Computed values

r2SCAN, with faces that PET-OMat relaxed and DFT didn't run on USiS (P4/nmm, No. 129) finished: energy of formation for a particle size of 5 nm, from surface slabs optimised solely by an ML potential = -1.048 eV per atom
r2SCAN, with faces that PET-OMat relaxed and DFT didn't run on thenardite-type Cd2SiO4, face: (0 1 0) finished: energy of formation for a particle size of 5 nm, from surface slabs optimised solely by an ML potential = -2.006 eV per atom